Simulation summary

At the r2SCAN+D4 level, Li2MgZnH6 [R3] (at 6 GPa) shows a theoretical min. direct gap of 3.556 eV. According to M05, K3HCl2 [P-3m1] (+1.5% uniaxial strain along [11-20], other dimensions held) has a theoretical min. direct gap of 6.125 eV. At the HSE06 level, Ga4AlBAs4Sb2 [Cm] shows a theoretical min. direct gap of 1.140 eV and a harmonic average of the effective mass of holes over crystal directions of 0.155 m0. At the r2SCAN level, YPb2TaO6 [I4/m] (at 6 GPa) shows a theoretical min. direct gap of 2.626 eV.